crystal & method & volume of the conventional unit cell [Å³] & number of formula units Z \\
\hline
columbite-type CaNb2O6 & hybrid DFT (HSE06) & 454.3 & 4 \\